{"compound": "C18H10N4O4Zn", "space_group": "P-1", "method": "r2SCAN+rVV10", "V/N [A^3/atom]": 9.9}
{"compound": "CsRbPdF6", "space_group": "P3m1, No. 156", "method": "r²SCAN", "formation energy per atom [eV/atom]": -2.34}
{"compound": "MgAg2Au8", "space_group": "C2/m, No. 12", "method": "r²SCAN", "mean Bader atomic volume of magnesium [Å³]": 5.5, "mean Bader atomic volume of silver [Å³]": 15.6, "mean Bader atomic volume of gold [Å³]": 19.3}
{"compound": "Mn3OF5", "space_group": "P1, No. 1", "method": "r2SCAN+U", "nearest-neighbour bond length d(Mn–O) [Å]": 1.88, "nearest-neighbour bond length d(Mn–F) [Å]": 2.00}